Simulation summary

RuAsTe [P2_1/c] by r2SCAN+rVV10 -> cell volume V 236.8 Å³, number of atoms in the cell 12, volume per atom 19.73 Å³
Pb2Sn2TeSSe2 [P4/mmm] by LDA -> volume of the unit cell 649.8 Å³, number of formula units Z 3, volume per atom 27.08 Å³
Ta2NbBiO10 [Pm] by PBE -> conventional cell volume 208.2 Å³, number of atoms in the cell 14, volume per atom 14.87 Å³
InGaN2 [P3m1] by SevenNet-l3i5 (machine-learned potential) -> volume of the unit cell 222.0 Å³, number of formula units Z 4
BaNi2Si2N [I4/mmm] by HSE06 -> unit-cell volume 184.5 Å³, number of formula units Z 2
Al3InGe4O14 [R-3m] by r2SCAN -> cell volume V (hexagonal axes) 631.1 Å³, number of atoms in the cell 66
Mg-Ag compound MgAg5 [Amm2] by PBEsol -> unit cell volume 202.3 Å³, number of atoms in the cell 12
La2GeBr2 [R-3m] by r2SCAN+rVV10 -> unit cell volume (hexagonal axes) 502.0 Å³, number of atoms in the cell 15
cadmium nitride [P6_3/mmc] by PBEsol+D3(BJ) -> volume of the unit cell (Z = 2) 155.3 Å³
europium gallium oxide (Eu2GaO4) [I4/mmm] by r2SCAN -> unit cell volume (Z = 2) 178.2 Å³, volume per atom 12.73 Å³
bismuth cadmium sulfide (Bi2CdS4) [C2/m] by revPBE+D3 -> volume of the unit cell 654.1 Å³, number of formula units Z 4, volume per atom 23.36 Å³
Tm-Au compound TmAu3 [I4/mmm] by r2SCAN -> unit cell volume 153.6 Å³, number of atoms in the cell 8, volume per atom 19.20 Å³